DFT results

NiV2Te4 (space group C2/m) / r²SCAN / average of the 6 shortest interatomic distances from the Ni site 2.670 angstrom